First-principles data

At the r²SCAN level, Y₂Ru₂Si₂C (C2/m, #12) shows a C11 of 205 GPa, a C12 of 105 GPa, a C13 of 75.7 GPa, a C22 of 244 GPa, a C23 of 92.3 GPa and a C33 of 253 GPa.
At the r²SCAN+rVV10 with HSE06 band edges level, interstitial H in ZrGeTe4 (Cmc21) (in the growth that favours it most) shows a formation energy in the +1 charge state with the Fermi level at the valence band maximum of 1.42 eV and a formation energy in the -1 charge state with the Fermi level at the valence band maximum of 1.85 eV.
At the r²SCAN+rVV10 level, C10H16N2S4 (P-1) shows an avg. Bader charge (C) of 0.16 e, an avg. Bader charge (H) of 0.04 e, an avg. Bader charge (N) of -1.25 e and an avg. Bader charge (S) of 0.08 e.
At the r²SCAN+rVV10 with HSE06 band edges level, trigonal SrMg₂Sb₂(0001) grown on cubic InSb(111)A shows a VBO (film − the substrate) of 0.000757 eV and a CBO (film − the substrate) of 1.21 eV.
According to MACE-MPA-0+D3(BJ) (machine-learned potential), HfNI (P4/nmm, #129) (on the lattice of ThNI) (remark: without LO-TO splitting) has a maximum zone-center phonon frequency (no LO-TO splitting) of 502 cm^-1.
At the HSE level, Se incorporated on the C sublattice in monoclinic Ag₂CO₃ (25% Se) (remark: doubtful: it relaxed to a cell whose proportions differ from the given one's by over 8%) shows a computed maximum bandgap in the neighbourhood of the Fermi energy of 2.387 eV and a computed energy gap between occupied and unoccupied states of 2.387 eV. In the lab, undoped Ag2CO3 (monoclinic, P21/m) shows a band gap of 2.5 eV.
At the GGA-PBEsol level, Al3BP3Sb (P3m1) shows a wavenumber of the lowest-lying optical phonon at the Brillouin zone centre (negative if imaginary) of 43.78 cm^-1.
According to HSE, BaNi (P6₃/mmc, #194) has a cell volume per atom of 27.4 Å^3/atom.
At the r²SCAN level, Ag₄InP₁₀ (R3m, #160) shows a cell volume per atom of 20.2 Å^3/atom.
According to HSE06 + spin-orbit coupling, p-type conduction in LiSrAs (Pnma, #62) has a Seebeck coefficient at room temperature and a carrier concentration of 1e+18 cm⁻³ of 394 μV K⁻¹, a Seebeck coefficient at room temperature and a carrier concentration of 1e+19 cm⁻³ of 213 μV K⁻¹, a Seebeck coefficient at room temperature and a carrier concentration of 1e+20 cm⁻³ of 91 μV K⁻¹ and a Seebeck coefficient at room temperature and a carrier concentration of 1e+21 cm⁻³ of 34 μV K⁻¹.
At the r²SCAN+rVV10 with HSE06 band edges level, the hexagonal WB₂(0001)/cubic Si(111) interface (remark: this method failed a lab check: a barrier's change between two metals on one substrate) shows a Schottky barrier to the conduction band of 0.23 eV and a Schottky barrier to the valence band of 0.88 eV.
According to r²SCAN, the (131) surface of TiGaGe (Cmcm) has a surface formation energy of 1.32 J/m².
At the GGA-PBEsol level, InGa4P5 (I-4m2) shows an incompressibility of 81 GPa.
At the r²SCAN+rVV10 level, a neutral Se vacancy in K2Sn2Se5 (C2/c) (Se-rich) shows a defect formation enthalpy ΔHf of 1.22 eV.
At the r²SCAN level, SrPdSn₂Si (I4mm, #107) shows a 4d-projected local density of states at the Fermi level per eV per strontium atom of 0.19, a 4d-projected local density of states at the Fermi level per eV per palladium atom of 0.16, a 5s-projected local density of states at the Fermi level per eV per tin atom of 0.052, a 5p-projected local density of states at the Fermi level per eV per tin atom of 0.30 and a 3p-projected local density of states at the Fermi level per eV per silicon atom of 0.36.
At the r²SCAN+rVV10 level, ZrTa2Te6 (C2/m) shows an imaginary part of the interband dielectric function at 3 eV of 6.5 and an imaginary part of the interband dielectric function at 5 eV of 11.